With r2SCAN + SOC, we obtain for p-type transport in monoclinic Ga2 S2 Se2 Zn1 (C2) a highest power factor over relaxation time (with a coefficient of at least 100 microvolt per K, 300 K) of 12 ×10¹⁰ W/(m K² s).

Calculations on p-type transport in tetragonal Cd1 Se2 Zn1 (I-42d) with r2SCAN + SOC yield a highest power factor over relaxation time (300 K) of 6.7 ×10¹⁰ W/(m K² s), a highest power factor over relaxation time (600 K) of 26 ×10¹⁰ W/(m K² s) and a highest power factor over relaxation time (900 K) of 51 ×10¹⁰ W/(m K² s).

Calculations on holes in MgCdSe2 (Cm) with HSE06 + SOC yield a highest power factor over relaxation time (300 K) of 7.0 ×10¹⁰ W/(m K² s), a highest power factor over relaxation time (600 K) of 19 ×10¹⁰ W/(m K² s) and a highest power factor over relaxation time (900 K) of 32 ×10¹⁰ W/(m K² s).

With r2SCAN + SOC, we obtain for holes in SrPtGeO5 (C2/c) (remark: The undoped crystal's own electrons and holes change the coefficient by 10 μV/K or more up to 10¹⁹ per cm³ at 600 K and up to 10²⁰ at 900 K, and the second set's often at heavier doping and lower temperature too. Those values, of which some even have their sign reversed, hang on the gap, and on giving electrons and holes the same relaxation time. r2SCAN usually makes a gap too narrow. HSE06 gives these bands a gap of 1.90 eV) a highest power factor over relaxation time (300 K) of 26 ×10¹⁰ W/(m K² s), a highest power factor over relaxation time (600 K) of 39 ×10¹⁰ W/(m K² s) and a highest power factor over relaxation time (900 K) of 47 ×10¹⁰ W/(m K² s).

With r2SCAN + SOC, we obtain for p-type transport in tetragonal Cu1 Ga1 O3 S1 Sr2 (P4/nmm) (remark: The undoped crystal's own electrons and holes change the coefficient by 10 μV/K or more up to 10¹⁸ per cm³ at 900 K, and the second set's often at heavier doping and lower temperature too. Those values hang on the gap, and on giving electrons and holes the same relaxation time. r2SCAN usually makes a gap too narrow. HSE06 gives these bands a gap of 2.05 eV) a highest power factor over relaxation time (300 K) of 8.8 ×10¹⁰ W/(m K² s), a highest power factor over relaxation time (600 K) of 15 ×10¹⁰ W/(m K² s) and a highest power factor over relaxation time (900 K) of 19 ×10¹⁰ W/(m K² s).

Calculations on p-type transport in monoclinic S1 Sc1 Se1 (C2/m) with r2SCAN + SOC (remark: The undoped crystal's own electrons and holes change the coefficient by 10 μV/K or more up to 10¹⁹ per cm³ at 600 K and up to 10²⁰ at 900 K, and the second set's often at heavier doping and lower temperature too. Those values hang on the gap, and on giving electrons and holes the same relaxation time. r2SCAN usually makes a gap too narrow. HSE06 gives these bands a gap of 0.89 eV) yield a highest power factor over relaxation time (300 K) of 24 ×10¹⁰ W/(m K² s), a highest power factor over relaxation time (600 K) of 57 ×10¹⁰ W/(m K² s) and a highest power factor over relaxation time (900 K) of 79 ×10¹⁰ W/(m K² s).

With HSE06 + SOC, we obtain for electron carriers in cubic Bi1 Cs2 F6 K1 (Fm-3m) (remark: The electrons are so heavy that they may hop rather than move in bands, which the calculation assumes) a highest power factor over relaxation time (300 K) of 11 ×10¹⁰ W/(m K² s), a highest power factor over relaxation time (600 K) of 14 ×10¹⁰ W/(m K² s) and a highest power factor over relaxation time (900 K) of 13 ×10¹⁰ W/(m K² s).

Calculations on electron carriers in monoclinic Li2 O3 Ta1 (C2/m) with HSE06 + SOC yield a highest power factor over relaxation time (300 K) of 12 ×10¹⁰ W/(m K² s), a highest power factor over relaxation time (600 K) of 23 ×10¹⁰ W/(m K² s) and a highest power factor over relaxation time (900 K) of 30 ×10¹⁰ W/(m K² s).

With r2SCAN + SOC, we obtain for electron carriers in orthorhombic trilead tetraoxide (Pbam) a highest power factor over relaxation time (300 K) of 5.9 ×10¹⁰ W/(m K² s), a highest power factor over relaxation time (600 K) of 16 ×10¹⁰ W/(m K² s) and a highest power factor over relaxation time (900 K) of 26 ×10¹⁰ W/(m K² s).

Calculations on electrons in BiScO3 (C2/c) with r2SCAN + SOC yield a highest power factor over relaxation time (with a coefficient of at least 100 microvolt per K, 600 K) of 9.4 ×10¹⁰ W/(m K² s).

Calculations on electron carriers in tetragonal sodium tetrahydridoborate (P4_2/nmc) with r2SCAN + SOC yield a highest power factor over relaxation time (300 K) of 14 ×10¹⁰ W/(m K² s), a highest power factor over relaxation time (600 K) of 46 ×10¹⁰ W/(m K² s) and a highest power factor over relaxation time (900 K) of 87 ×10¹⁰ W/(m K² s).

With r2SCAN + SOC, we obtain for electron carriers in orthorhombic dipotassium trisulfide (Cmc2_1) a highest power factor over relaxation time (300 K) of 6.8 ×10¹⁰ W/(m K² s), a highest power factor over relaxation time (600 K) of 19 ×10¹⁰ W/(m K² s) and a highest power factor over relaxation time (900 K) of 31 ×10¹⁰ W/(m K² s).

With r2SCAN + SOC, we obtain for electron carriers in monoclinic Ba1 Na2 O6 Si2 (P2_1) a highest power factor over relaxation time (300 K) of 2.8 ×10¹⁰ W/(m K² s), a highest power factor over relaxation time (600 K) of 7.8 ×10¹⁰ W/(m K² s) and a highest power factor over relaxation time (900 K) of 13 ×10¹⁰ W/(m K² s).

Calculations on electrons in Ba2AgBi (Fm-3m) with r2SCAN + SOC (remark: The undoped crystal's own electrons and holes change the coefficient by 10 μV/K or more up to 10¹⁸ per cm³ at 300 K, up to 10¹⁹ at 600 K and up to 10²⁰ at 900 K, and the second set's often at heavier doping and lower temperature too. Those values hang on the gap, and on giving electrons and holes the same relaxation time. r2SCAN usually makes a gap too narrow. HSE06 gives these bands a gap of 0.23 eV) yield a highest power factor over relaxation time (300 K) of 20 ×10¹⁰ W/(m K² s), a highest power factor over relaxation time (600 K) of 46 ×10¹⁰ W/(m K² s) and a highest power factor over relaxation time (900 K) of 65 ×10¹⁰ W/(m K² s).

With r2SCAN + SOC, we obtain for electron carriers in tetragonal O8 Sn1 Zr3 (I-42m) a highest power factor over relaxation time (300 K) of 17 ×10¹⁰ W/(m K² s), a highest power factor over relaxation time (600 K) of 34 ×10¹⁰ W/(m K² s) and a highest power factor over relaxation time (900 K) of 41 ×10¹⁰ W/(m K² s).

Calculations on p-type transport in orthorhombic Ba2 Mg1 P2 (Ibam) with r2SCAN + SOC (remark: The undoped crystal's own electrons and holes change the coefficient by 10 μV/K or more up to 10¹⁸ per cm³ at 900 K, and the second set's often at heavier doping and lower temperature too. Those values hang on the gap, and on giving electrons and holes the same relaxation time. r2SCAN usually makes a gap too narrow. HSE06 gives these bands a gap of 1.27 eV) yield a highest power factor over relaxation time (with a coefficient of at least 100 microvolt per K, 300 K) of 10 ×10¹⁰ W/(m K² s).

Calculations on electrons in CaPd2F6 (C2/c) with HSE06 + SOC yield a highest power factor over relaxation time (300 K) of 13 ×10¹⁰ W/(m K² s), a highest power factor over relaxation time (600 K) of 24 ×10¹⁰ W/(m K² s) and a highest power factor over relaxation time (900 K) of 31 ×10¹⁰ W/(m K² s).

With HSE06 + SOC, we obtain for electron carriers in monoclinic NH4VO2(SO4)·3H2O (P2_1) (remark: The electrons are so heavy that they may hop rather than move in bands, which the calculation assumes) a highest power factor over relaxation time (300 K) of 13 ×10¹⁰ W/(m K² s), a highest power factor over relaxation time (600 K) of 17 ×10¹⁰ W/(m K² s) and a highest power factor over relaxation time (900 K) of 16 ×10¹⁰ W/(m K² s).

With r2SCAN + SOC, we obtain for electron carriers in monoclinic Be2 Mg1 Se3 (Cc) a highest power factor over relaxation time (with a coefficient of at least 100 microvolt per K, 300 K) of 2.7 ×10¹⁰ W/(m K² s) and a highest power factor over relaxation time (with a coefficient of at least 100 microvolt per K, 600 K) of 20 ×10¹⁰ W/(m K² s).

Calculations on electron carriers in orthorhombic Al1 Sc1 Se5 Sr2 (Cmc2_1) with r2SCAN + SOC yield a highest power factor over relaxation time (300 K) of 5.0 ×10¹⁰ W/(m K² s), a highest power factor over relaxation time (600 K) of 11 ×10¹⁰ W/(m K² s) and a highest power factor over relaxation time (900 K) of 16 ×10¹⁰ W/(m K² s).

Calculations on p-type transport in orthorhombic tin(II) sulfate (Pnma) with r2SCAN + SOC yield a highest power factor over relaxation time (600 K) of 26 ×10¹⁰ W/(m K² s) and a highest power factor over relaxation time (900 K) of 34 ×10¹⁰ W/(m K² s).

Calculations on electron carriers in cubic As7 Ga8 P1 (F-43m) with r2SCAN + SOC yield a highest power factor over relaxation time (with a coefficient of at least 100 microvolt per K, 300 K) of 0.96 ×10¹⁰ W/(m K² s).

With HSE06 + SOC, we obtain for electron carriers in orthorhombic niobium oxide trifluoride (Cmcm) a highest power factor over relaxation time (300 K) of 14 ×10¹⁰ W/(m K² s), a highest power factor over relaxation time (600 K) of 29 ×10¹⁰ W/(m K² s) and a highest power factor over relaxation time (900 K) of 42 ×10¹⁰ W/(m K² s).

Calculations on p-type transport in tetragonal Bi1 O1 Se1 (I4/mmm) with HSE06 + SOC yield a highest power factor over relaxation time (300 K) of 52 ×10¹⁰ W/(m K² s), a highest power factor over relaxation time (600 K) of 89 ×10¹⁰ W/(m K² s) and a highest power factor over relaxation time (900 K) of 110 ×10¹⁰ W/(m K² s).

With HSE06 + SOC, we obtain for electrons in CoAuS2 (R-3m) a highest power factor over relaxation time (300 K) of 28 ×10¹⁰ W/(m K² s), a highest power factor over relaxation time (600 K) of 88 ×10¹⁰ W/(m K² s) and a highest power factor over relaxation time (900 K) of 150 ×10¹⁰ W/(m K² s).

With r2SCAN + SOC, we obtain for holes in AlNbO4 (Pbcn) a highest power factor over relaxation time (300 K) of 11 ×10¹⁰ W/(m K² s), a highest power factor over relaxation time (600 K) of 27 ×10¹⁰ W/(m K² s) and a highest power factor over relaxation time (900 K) of 37 ×10¹⁰ W/(m K² s).

Calculations on holes in Cu2CdSnTe2S2 (Fmm2) with r2SCAN + SOC (remark: The undoped crystal's own electrons and holes change the coefficient by 10 μV/K or more up to 10¹⁹ per cm³ at 300 K, up to 10²⁰ at 600 K and up to 10²⁰ at 900 K, and the second set's often at heavier doping and lower temperature too. Those values, of which some even have their sign reversed, hang on the gap, and on giving electrons and holes the same relaxation time. r2SCAN usually makes a gap too narrow. HSE06 gives these bands a gap of 0.53 eV) yield a highest power factor over relaxation time (with a coefficient of at least 100 microvolt per K, 300 K) of 6.7 ×10¹⁰ W/(m K² s).

Calculations on holes in BaBPO5 (P3221) with HSE06 + SOC yield a highest power factor over relaxation time (300 K) of 8.2 ×10¹⁰ W/(m K² s), a highest power factor over relaxation time (600 K) of 12 ×10¹⁰ W/(m K² s) and a highest power factor over relaxation time (900 K) of 12 ×10¹⁰ W/(m K² s).

With HSE06 + SOC, we obtain for electron carriers in andalusite (Al2SiO5) a highest power factor over relaxation time (300 K) of 2.8 ×10¹⁰ W/(m K² s), a highest power factor over relaxation time (600 K) of 7.8 ×10¹⁰ W/(m K² s) and a highest power factor over relaxation time (900 K) of 14 ×10¹⁰ W/(m K² s).

With HSE06 + SOC, we obtain for electron carriers in tetragonal Al1 Se2 Tl1 (I4/mcm) a highest power factor over relaxation time (300 K) of 2.6 ×10¹⁰ W/(m K² s), a highest power factor over relaxation time (600 K) of 9.7 ×10¹⁰ W/(m K² s) and a highest power factor over relaxation time (900 K) of 20 ×10¹⁰ W/(m K² s).

Calculations on electron carriers in orthorhombic GST-124 (Pbam) with r2SCAN + SOC (remark: The undoped crystal's own electrons and holes change the coefficient by 10 μV/K or more up to 10¹⁸ per cm³ at 300 K, up to 10¹⁹ at 600 K and up to 10²⁰ at 900 K, and the second set's often at heavier doping and lower temperature too. Those values hang on the gap, and on giving electrons and holes the same relaxation time. r2SCAN usually makes a gap too narrow. HSE06 gives these bands a gap of 0.38 eV) yield a highest power factor over relaxation time (300 K) of 8.1 ×10¹⁰ W/(m K² s), a highest power factor over relaxation time (600 K) of 24 ×10¹⁰ W/(m K² s) and a highest power factor over relaxation time (900 K) of 40 ×10¹⁰ W/(m K² s).

With r2SCAN + SOC, we obtain for p-type transport in tetragonal zinc tin diphosphide (P-4m2) (remark: The undoped crystal's own electrons and holes change the coefficient by 10 μV/K or more up to 10¹⁸ per cm³ at 900 K, and the second set's often at heavier doping and lower temperature too. Those values hang on the gap, and on giving electrons and holes the same relaxation time. r2SCAN usually makes a gap too narrow. HSE06 gives these bands a gap of 1.27 eV) a highest power factor over relaxation time (300 K) of 14 ×10¹⁰ W/(m K² s), a highest power factor over relaxation time (600 K) of 42 ×10¹⁰ W/(m K² s) and a highest power factor over relaxation time (900 K) of 77 ×10¹⁰ W/(m K² s).